Computed values

compound; space group; method; result
C2HgN2; I-42d; HSE06+D3(BJ); "unit cell volume 812.5 Å³; number of atoms in the cell 40"
TaFe2B4; Immm; PET-OMat-S (machine-learned potential); volume of the unit cell (14 atoms) 120.2 Å³
RuW2AlN4; P3m1; GGA-PBEsol; "volume of the conventional unit cell 89.75 Å³; number of formula units Z 1"
BaBi2S2O4; C2; GGA-PBEsol; "volume of the unit cell (18 atoms) 361.9 Å³; volume per atom 20.11 Å³"